## scheelite-type samarium vanadate, at 300 K
r²SCAN results
lattice thermal conductivity within one 100 nm grain (a): 4.9 W/(m K)
lattice thermal conductivity within one 100 nm grain (b): 4.9 W/(m K)
lattice thermal conductivity within one 100 nm grain (c): 3.9 W/(m K)

## Ba<sub>2</sub>HOBr [P3m1], at 600 K
r²SCAN+rVV10 results
lattice thermal conductivity within one 100 nm grain (a): 1.8 W/(m K)
lattice thermal conductivity within one 100 nm grain (b): 1.8 W/(m K)
lattice thermal conductivity within one 100 nm grain (c): 1.3 W/(m K)

## Sr<sub>3</sub>YbRhO<sub>6</sub> [R-3c], at 300 K
r²SCAN results
lattice thermal conductivity within one 100 nm grain (a): 3.0 W/(m K)
lattice thermal conductivity within one 100 nm grain (b): 3.0 W/(m K)
lattice thermal conductivity within one 100 nm grain (c): 5.3 W/(m K)

## Ba<sub>3</sub>Co(CN)<sub>3</sub> [P6<sub>3</sub>/m], at 300 K
r²SCAN results
lattice thermal conductivity within one 100 nm grain (a): 1.2 W/(m K)
lattice thermal conductivity within one 100 nm grain (b): 1.2 W/(m K)

## AgP<sub>2</sub> (silver diphosphide) [P2<sub>1</sub>/c], at 300 K
r²SCAN results
lattice thermal conductivity within one 100 nm grain (a): 0.84 W/(m K)
lattice thermal conductivity within one 100 nm grain (b): 0.92 W/(m K)
lattice thermal conductivity within one 100 nm grain (c): 1.3 W/(m K)

## TiGeMoO<sub>6</sub> [P-31c], at 300 K
r²SCAN+U results
lattice thermal conductivity within one 100 nm grain (a): 6.2 W/(m K)
lattice thermal conductivity within one 100 nm grain (b): 6.2 W/(m K)
lattice thermal conductivity within one 100 nm grain (c): 6.6 W/(m K)

## Mg<sub>2</sub>ZnN<sub>2</sub> [C2/m], at 600 K
r²SCAN results
lattice thermal conductivity within one 100 nm grain (a): 2.6 W/(m K)
lattice thermal conductivity within one 100 nm grain (b): 3.5 W/(m K)
lattice thermal conductivity within one 100 nm grain (c): 2.7 W/(m K)

## CoSO4 [Pnma], at 300 K
r²SCAN+U results
lattice thermal conductivity within one 100 nm grain (a): 2.6 W/(m K)
lattice thermal conductivity within one 100 nm grain (b): 2.4 W/(m K)
lattice thermal conductivity within one 100 nm grain (c): 2.1 W/(m K)